First-principles data

- Zn6SSeTe4 (Cm): MACE-MPA-0 (machine-learned potential) conventional cell volume 681.6 Å³, number of formula units Z 2
- YPt2GaSi (P4/nmm): GGA-PBEsol conventional cell volume (10 atoms) 174.2 Å³, volume per atom 17.42 Å³
- Ta (Im-3m): BLYP volume of the unit cell (2 atoms) 37.56 Å³
- NaNb2O4F2 (P3221): r²SCAN cell volume 366.9 Å³, number of atoms in the cell 27, volume per atom 13.59 Å³